crystal & space group & method & result \\
\hline
CaIrZn$_{3}$ & Cmcm & r²SCAN & mean Bader basin volume (Ca) 13.9 Å³; mean Bader basin volume (Ir) 22.9 Å³; mean Bader basin volume (Zn) 17.7 Å³ \\
AmSe$_{2}$At$_{2}$ & P$\bar{1}$ & r2SCAN+rVV10 & mean Bader basin volume (Am) 21.3 Å³; mean Bader basin volume (Se) 31.2 Å³; mean Bader basin volume (At) 48.1 Å³ \\
TiH$_{2}$Te$_{2}$ & C2/m & r2SCAN+rVV10 & mean Bader basin volume (Ti) 10.9 Å³; mean Bader basin volume (H) 10.1 Å³; mean Bader basin volume (Te) 39.7 Å³ \\
Ra$_{2}$Ti$_{6}$O$_{11}$N$_{2}$ & Cm & r²SCAN & mean Bader basin volume (Ra) 27.0 Å³; mean Bader basin volume (Ti) 7.1 Å³; mean Bader basin volume (O) 13.7 Å³; mean Bader basin volume (N) 13.4 Å³ \\
Yb$_{3}$Rh$_{3}$Ga$_{8}$ & Immm & r²SCAN & mean Bader basin volume (Yb) 15.9 Å³; mean Bader basin volume (Rh) 19.6 Å³; mean Bader basin volume (Ga) 17.8 Å³ \\
Ca$_{4}$PtBiO & I4mm & r2SCAN+rVV10 & mean Bader basin volume (Ca) 14.3 Å³; mean Bader basin volume (Pt) 43.5 Å³; mean Bader basin volume (Bi) 52.6 Å³; mean Bader basin volume (O) 15.9 Å³ \\
CaPt$_{2}$Si$_{2}$ & I4/mmm & r²SCAN & mean Bader basin volume (Ca) 12.8 Å³; mean Bader basin volume (Pt) 23.0 Å³; mean Bader basin volume (Si) 14.1 Å³ \\
ScHfNiRu & F$\bar{4}$3m & r²SCAN & mean Bader basin volume (Sc) 10.1 Å³; mean Bader basin volume (Hf) 14.0 Å³; mean Bader basin volume (Ni) 17.2 Å³; mean Bader basin volume (Ru) 23.4 Å³ \\
TaTe$_{2}$ & C2/m & r2SCAN+rVV10 & mean Bader basin volume (Ta) 15.6 Å³; mean Bader basin volume (Te) 33.5 Å³ \\
LaPd2H3 & Cc & r²SCAN & mean Bader basin volume (La) 21.7 Å³; mean Bader basin volume (Pd) 19.5 Å³; mean Bader basin volume (H) 6.2 Å³ \\
BaPtPuS3 & Cmcm & r²SCAN & mean Bader basin volume (Ba) 25.6 Å³; mean Bader basin volume (Pt) 21.2 Å³; mean Bader basin volume (Pu) 18.6 Å³; mean Bader basin volume (S) 25.0 Å³ \\
Pd2PtGe & P4/mmm & r²SCAN & mean Bader basin volume (Pd) 14.7 Å³; mean Bader basin volume (Pt) 17.4 Å³; mean Bader basin volume (Ge) 12.9 Å³ \\
KY$_{3}$F$_{10}$ & Fm$\bar{3}$m & r²SCAN & mean Bader basin volume (K) 19.3 Å³; mean Bader basin volume (Y) 11.6 Å³; mean Bader basin volume (F) 13.7 Å³ \\
RbHgCdBr$_{5}$ & C2/c & r2SCAN+rVV10 & mean Bader basin volume (Rb) 29.0 Å³; mean Bader basin volume (Hg) 26.5 Å³; mean Bader basin volume (Cd) 17.4 Å³; mean Bader basin volume (Br) 38.8 Å³ \\
Ti$_{4}$Zn$_{5}$Ga & C2/m & r²SCAN & mean Bader basin volume (Ti) 12.0 Å³; mean Bader basin volume (Zn) 17.0 Å³; mean Bader basin volume (Ga) 19.1 Å³ \\
La3Ni4Zn7 & C2/m & r²SCAN & mean Bader basin volume (La) 21.3 Å³; mean Bader basin volume (Ni) 16.9 Å³; mean Bader basin volume (Zn) 16.2 Å³ \\
Yb$_{3}$Pd$_{4}$Ge$_{4}$ & Immm & r²SCAN & mean Bader basin volume (Yb) 15.5 Å³; mean Bader basin volume (Pd) 19.7 Å³; mean Bader basin volume (Ge) 19.7 Å³ \\
Zr$_{3}$Fe$_{4}$Ge$_{4}$ & Immm & r²SCAN & mean Bader basin volume (Zr) 14.5 Å³; mean Bader basin volume (Fe) 13.2 Å³; mean Bader basin volume (Ge) 19.1 Å³ \\
SnSbF$_{6}$ & Fm$\bar{3}$m & r²SCAN & mean Bader basin volume (Sn) 13.8 Å³; mean Bader basin volume (Sb) 15.5 Å³; mean Bader basin volume (F) 17.6 Å³ \\
Zr$_{2}$Ni$_{3}$CuIn$_{2}$ & P3m1 & r²SCAN & mean Bader basin volume (Zr) 14.4 Å³; mean Bader basin volume (Ni) 15.7 Å³; mean Bader basin volume (Cu) 15.3 Å³; mean Bader basin volume (In) 18.9 Å³ \\
MoCrNi$_{2}$ & I4/mmm & r²SCAN & mean Bader basin volume (Mo) 14.2 Å³; mean Bader basin volume (Cr) 10.2 Å³; mean Bader basin volume (Ni) 12.2 Å³ \\
LaFeNiAs$_{2}$ & I$\bar{4}$m2 & r²SCAN & mean Bader basin volume (La) 22.1 Å³; mean Bader basin volume (Fe) 12.3 Å³; mean Bader basin volume (Ni) 13.2 Å³; mean Bader basin volume (As) 21.7 Å³ \\
ScInGa$_{2}$ & P4/mmm & r²SCAN & mean Bader basin volume (Sc) 11.9 Å³; mean Bader basin volume (In) 22.3 Å³; mean Bader basin volume (Ga) 20.6 Å³ \\
Sc8CN3 & R-3m & r²SCAN & mean Bader basin volume (Sc) 13.3 Å³; mean Bader basin volume (C) 18.2 Å³; mean Bader basin volume (N) 15.3 Å³ \\